DFT results

compound  space group  method  result
Ni3O2(BO3)  #10  r2SCAN+U  mean Bader basin volume (Ni) 8.2 Å³; mean Bader basin volume (B) 1.5 Å³; mean Bader basin volume (O) 11.2 Å³
Cs2NiPu3O12  #2  r2SCAN+U  mean Bader basin volume (Cs) 38.4 Å³; mean Bader basin volume (Ni) 8.5 Å³; mean Bader basin volume (Pu) 13.5 Å³; mean Bader basin volume (O) 15.2 Å³